GdVO3 (Pnma): calculated and measured properties

### Heat capacity at 300 K
| source | value | notes |
|---|---|---|
| r2SCAN, quasi-harmonic to first order, at constant pressure, with the electrons' part, if any | 101 J/(K mol GdVO3) | calculated |
| r2SCAN+U | 99 J/(K mol GdVO3) | calculated |
| expt. | 98.4 J/(mol K) | heat capacity, 298 K |

### Curie-Weiss temperature
| source | value | notes |
|---|---|---|
| r2SCAN+U | -37 K | calculated |
| expt. | -40 K | - |
| expt. | -5 K | Gd sublattice, fitted below the V ordering temperature |

### Density
| source | value | notes |
|---|---|---|
| r2SCAN meta-GGA | 7.4 g/cm³ | calculated |
| r2SCAN+U | 7.38 g/cm³ | calculated |
| expt. | 7.41 g/cm³ | perovskite, from unit-cell volume |